DFT results

According to PET-OMAD-S (machine-learned potential), Sr4SeTe3 (space group Cmmm, orthorhombic) has a G_VRH of 22.31 GPa, a VRH Young's modulus of 56.03 GPa, a νH of 0.256, an aggregate compressional wave velocity VP of 3.723 km/s, a speed of sound (shear waves, polycrystal) of 2.133 km/s and a θD from elastic constants of 217.0 K.